Q: What does r2SCAN meta-GGA give for rhombohedral CaCu9In2 [R-3m, no. 166]?
A: The volume is 14.6 Å³/atom.